{"compound": "Cd3Mg2SeTe4", "space_group": "I-4m2", "method": "AM05", "conventional cell volume [Å³]": 656.4, "number of formula units Z": 2}
{"compound": "KNaTa2O6", "space_group": "P4/mmm", "method": "SevenNet-0 (machine-learned potential)", "conventional cell volume [Å³]": 128.6, "number of formula units Z": 1}
{"compound": "Sn2Si5C", "space_group": "Pm", "method": "GGA-PBEsol", "conventional cell volume [Å³]": 162.7, "number of formula units Z": 1}
{"compound": "AsGa4N3", "space_group": "#8", "method": "GFN1-xTB (tight binding)", "conventional cell volume [Å³]": 246.8, "number of atoms in the cell": 16}
{"compound": "GeO2", "space_group": "Pa-3", "method": "LAK", "conventional cell volume (12 atoms) [Å³]": 105.2, "volume per atom [Å³]": 8.766}
{"compound": "BaMg2Sb2", "space_group": "#164", "method": "PET-OMAD-S+D3(BJ) (machine-learned potential)", "conventional cell volume (Z = 1) [Å³]": 150.6}
{"compound": "AuBaMg2Si", "space_group": "#107", "method": "PET-OMat-S (machine-learned potential)", "conventional cell volume [Å³]": 249.1, "number of formula units Z": 2}
{"compound": "GeO6Sr2Ti", "space_group": "#225", "method": "r²SCAN", "conventional cell volume [Å³]": 457.3, "number of formula units Z": 4, "volume per atom [Å³]": 11.43}
{"compound": "VN (vanadium nitride)", "space_group": "#194", "method": "GGA-PBEsol", "conventional cell volume (4 atoms) [Å³]": 33.72}
{"compound": "In15ReS8Se16", "space_group": "#1", "method": "r2SCANh", "conventional cell volume [Å³]": 1351, "number of atoms in the cell": 40, "volume per atom [Å³]": 33.78}
{"compound": "SnSi5C6", "space_group": "P3m1", "method": "GGA-PBEsol", "conventional cell volume [Å³]": 134.7, "number of atoms in the cell": 12, "volume per atom [Å³]": 11.23}
{"compound": "AsGa3InSb3", "space_group": "#38", "method": "PET-OMat-S (machine-learned potential)", "conventional cell volume [Å³]": 478.7, "number of formula units Z": 2, "volume per atom [Å³]": 29.92}
{"compound": "2H-WSe2", "space_group": "P63/mmc", "method": "r2SCAN+rVV10", "conventional cell volume (6 atoms) [Å³]": 124.0}
{"compound": "CrH6Li3", "space_group": "#12", "method": "r²SCAN", "conventional cell volume (Z = 2) [Å³]": 164.7}
{"compound": "ThCr2Si2-type HoIr2Si2", "method": "GGA-PBE", "conventional cell volume [Å³]": 165.0, "number of atoms in the cell": 10, "volume per atom [Å³]": 16.50}
{"compound": "Ga2Li2SSe3", "space_group": "#156", "method": "PBE+D3(BJ)", "conventional cell volume [Å³]": 159.3, "number of formula units Z": 1}
{"compound": "HfMnSe5Sr2", "space_group": "#36", "method": "r2SCAN+rVV10", "conventional cell volume [Å³]": 929.2, "number of atoms in the cell": 36}
{"compound": "P4Sb", "space_group": "#12", "method": "r2SCAN+rVV10", "conventional cell volume [Å³]": 1773, "number of formula units Z": 16}
{"compound": "AsGaInN", "space_group": "#160", "method": "GGA-PBE", "conventional cell volume (hexagonal axes) [Å³]": 236.9, "number of atoms in the cell": 12}
{"compound": "HfNi", "space_group": "#129", "method": "HSE", "conventional cell volume [Å³]": 64.72, "number of formula units Z": 2}
{"compound": "Al3BGa2N6", "space_group": "#156", "method": "GGA-PBE", "conventional cell volume (12 atoms) [Å³]": 123.3}
{"compound": "MgPbYZn2", "space_group": "#119", "method": "GGA-PBEsol", "conventional cell volume [Å³]": 211.4, "number of atoms in the cell": 10, "volume per atom [Å³]": 21.14}
{"compound": "Mg2N2Sr", "space_group": "#99", "method": "SevenNet-l3i5 (machine-learned potential)", "conventional cell volume (Z = 1) [Å³]": 84.30, "volume per atom [Å³]": 16.86}
{"compound": "CuPt2", "space_group": "#15", "method": "EAM (force field)", "conventional cell volume (12 atoms) [Å³]": 162.7}
{"compound": "Cu2HgPbSe2Te2", "space_group": "Fmm2", "method": "r2SCAN+rVV10", "conventional cell volume (Z = 4) [Å³]": 888.8}
{"compound": "CsSrF3 (cesium strontium fluoride)", "space_group": "#167", "method": "r2SCAN+SOC", "conventional cell volume (hexagonal axes) [Å³]": 643.4, "number of atoms in the cell": 30, "volume per atom [Å³]": 21.45}
{"compound": "Cu5Au4", "space_group": "I4/mmm", "method": "r²SCAN", "conventional cell volume (Z = 2) [Å³]": 256.7}
{"compound": "BiGe2Sb2ScTe8", "space_group": "#160", "method": "rev-vdW-DF2", "conventional cell volume (hexagonal axes) [Å³]": 1313, "number of atoms in the cell": 42, "volume per atom [Å³]": 31.27}
{"compound": "YZn5", "space_group": "#191", "method": "GGA-PBEsol", "conventional cell volume [Å³]": 96.97, "number of atoms in the cell": 6}
{"compound": "ordered WS1.4Se0.6", "space_group": "#8", "method": "PET-OMat-S+D3(BJ) (machine-learned potential)", "conventional cell volume [Å³]": 550.0, "number of atoms in the cell": 30}
{"compound": "DyLiS2", "space_group": "#186", "method": "r²SCAN", "conventional cell volume [Å³]": 164.5, "number of atoms in the cell": 8}
{"compound": "Bi2Cd2O7", "space_group": "Fd-3m", "method": "HSE", "conventional cell volume [Å³]": 1208, "number of formula units Z": 8}